DFT results

When holes in Lu₂Ba₂O₅ [Ima2] is calculated with r2SCAN + SOC, the largest ratio of power factor to scattering time at room temperature with a thermopower of at least 100 μV/K in magnitude is 7.0 ×10¹⁰ W/(m K² s).

When holes in defect chalcopyrite ZnGa2Se4 [I-4] is calculated with HSE06 + SOC, the maximum S²σ/τ at room temperature is 8.4 ×10¹⁰ W/(m K² s), the maximum S²σ/τ at 600 K is 29 ×10¹⁰ W/(m K² s) and the maximum S²σ/τ at 900 K is 52 ×10¹⁰ W/(m K² s).

We ran r2SCAN + SOC on holes in AgB3O5 [Pna21] (remark: The holes are so heavy that they may hop rather than move in bands, which the calculation assumes) and found that its maximum S²σ/τ at room temperature is 5.8 ×10¹⁰ W/(m K² s), its maximum S²σ/τ at 600 K is 6.2 ×10¹⁰ W/(m K² s) and its maximum S²σ/τ at 900 K is 5.8 ×10¹⁰ W/(m K² s).

We ran r2SCAN + SOC on holes in Al₂ScCON [R-3m] (remark: The undoped crystal's own electrons and holes change the coefficient by 10 μV/K or more up to 10¹⁹ per cm³ at 600 K and up to 10²⁰ at 900 K, and the second set's often at heavier doping and lower temperature too. Those values hang on the gap, and on giving electrons and holes the same relaxation time. r2SCAN usually makes a gap too narrow. HSE06 gives these bands a gap of 1.08 eV) and found that its maximum S²σ/τ at room temperature is 8.0 ×10¹⁰ W/(m K² s), its maximum S²σ/τ at 600 K is 15 ×10¹⁰ W/(m K² s) and its maximum S²σ/τ at 900 K is 21 ×10¹⁰ W/(m K² s).

When electrons in orthorhombic calcium dichloride [Pnnm] is calculated with HSE06 + SOC, the maximum S²σ/τ at room temperature is 8.8 ×10¹⁰ W/(m K² s), the maximum S²σ/τ at 600 K is 31 ×10¹⁰ W/(m K² s) and the maximum S²σ/τ at 900 K is 55 ×10¹⁰ W/(m K² s).

When holes in Ca4MgSi2N6 [Fddd] is calculated with r2SCAN + SOC, the maximum S²σ/τ at room temperature is 17 ×10¹⁰ W/(m K² s), the maximum S²σ/τ at 600 K is 27 ×10¹⁰ W/(m K² s) and the maximum S²σ/τ at 900 K is 35 ×10¹⁰ W/(m K² s).

We ran r2SCAN + SOC on holes in Zr₂ZnNaF₁₁ [C2/m] and found that its maximum S²σ/τ at room temperature is 16 ×10¹⁰ W/(m K² s), its maximum S²σ/τ at 600 K is 17 ×10¹⁰ W/(m K² s) and its maximum S²σ/τ at 900 K is 16 ×10¹⁰ W/(m K² s).

When electrons in dibismuth tritelluride (Bi₂Te₃) [R3m] is calculated with r2SCAN + SOC (remark: The undoped crystal's own electrons and holes change the coefficient by 10 μV/K or more up to 10¹⁸ per cm³ at 300 K, up to 10¹⁹ at 600 K and up to 10²⁰ at 900 K, and the second set's often at heavier doping and lower temperature too. Those values hang on the gap, and on giving electrons and holes the same relaxation time. r2SCAN usually makes a gap too narrow. HSE06 gives these bands a gap of 0.25 eV), the largest ratio of power factor to scattering time at 600 K with a thermopower of at least 100 μV/K in magnitude is 11 ×10¹⁰ W/(m K² s).

When holes in chalcopyrite BeSiAs₂ is calculated with r2SCAN + SOC, the largest ratio of power factor to scattering time at room temperature with a thermopower of at least 100 μV/K in magnitude is 8.1 ×10¹⁰ W/(m K² s) and the largest ratio of power factor to scattering time at 600 K with a thermopower of at least 100 μV/K in magnitude is 33 ×10¹⁰ W/(m K² s).

When electrons in cesium trifluoromethanolate (CsCOF₃) [P2₁/c] is calculated with r2SCAN + SOC, the maximum S²σ/τ at room temperature is 3.1 ×10¹⁰ W/(m K² s), the maximum S²σ/τ at 600 K is 8.5 ×10¹⁰ W/(m K² s) and the maximum S²σ/τ at 900 K is 16 ×10¹⁰ W/(m K² s).

We ran HSE06 + SOC on holes in BaTa₂O₁₁As₂ [R-3m] and found that its maximum S²σ/τ at room temperature is 21 ×10¹⁰ W/(m K² s) and its maximum S²σ/τ at 600 K is 24 ×10¹⁰ W/(m K² s).

We ran HSE06 + SOC on holes in AlSrSi₅O₂N₇ [P1] and found that its maximum S²σ/τ at room temperature is 6.7 ×10¹⁰ W/(m K² s), its maximum S²σ/τ at 600 K is 14 ×10¹⁰ W/(m K² s) and its maximum S²σ/τ at 900 K is 16 ×10¹⁰ W/(m K² s).